Simulation summary

Crystal; Space group; System; Theory; Result
AsS2; C2; -; DSH; computed smallest direct gap 2.756 eV
cubic yttrium(III) oxide; Ia-3; hydrogen interstitial adjacent to an oxygen-site vacancy; HSE06; "binding energy (positive if they attract) (v_O(+2) + H_i(+1) → v_O–H_i(+3)) -0.49 eV; binding energy (positive if they attract) (v_O(0) + H_i(-1) → v_O–H_i(-1)) 0.07 eV; binding energy (positive if they attract) (v_O(-1) + H_i(-1) → v_O–H_i(-2)) -0.12 eV"
KPbSCl; R3m; -; r2SCAN+rVV10; computed band gap 2.62 eV
MnN2O8Sr2; C2/m; -; HSE06; largest spin moment on one atom 4.561 μB
K2MgSnTe4; I-42m; -; r2SCAN+rVV10; "vibrational free energy (50 K) 19 meV/atom; vibrational free energy (100 K) 12 meV/atom; vibrational free energy (200 K) -17 meV/atom; vibrational free energy (298 K) -58 meV/atom; vibrational free energy (600 K) -227 meV/atom; vibrational free energy (1000 K) -511 meV/atom"
Al3InN3Sb; Pm; -; PBEsol; "density 4.830 g/cm³; mean distance to the nearest neighbour 2.005 Å; lattice constant a 6.112 Å; lattice constant b 3.251 Å; lattice constant c 6.222 Å; β of the conventional cell 91.12 °"
As3In4N; Cm; -; vdW-DF-C09; computed band gap 0.00 eV
CoNi2; P2_1/m; -; r2SCAN; "electrons per atom (filled shells, Co 3d) 7.7; band centre from the Fermi level (filled shells, Co 3d) -2.95 eV; electrons per atom (filled shells, Ni 3d) 8.8; band centre from the Fermi level (filled shells, Ni 3d) -2.42 eV"